Computed values

compound	symmetry	case	theory	remark	result	expt.
TiMo	Cmmm	(010) surface, 11.7 Å film	PBEsol	doubtful: it includes the strain energy of another functional's geometry	E_surf 2.39 J m⁻²	-
CsSrSb	P4/nmm	-	r2SCAN+rVV10	-	crystal density 4.02 g cm⁻³; energy relative to competing phases -48 meV per atom; energy of cohesion 2.84 eV/atom	-
CuAu-ordered GaAs0.5P0.5	P-4m2	-	PBE	-	calculated lowest direct band-gap energy E_dir 0.805 eV	GaAs0.5P0.5 (alloy, F-43m): smallest direct gap = 2.04 eV (polycrystal, 1e+17 carriers per cm³, 300 K, electroreflectance)
Pd4In3Al	Pm-3m	-	r2SCAN	-	crystal density 8.60 g cm⁻³; energy relative to competing phases 366 meV per atom; energy of cohesion 3.69 eV/atom; DOS at EF 0.37 per eV per atom	-